Simulation summary

formula	theory	destabilisation due to strain and steric congestion [eV per dimer]
H2N–Si–O–Si(NH)–H dimers at +1.5% strain	PBE	0.81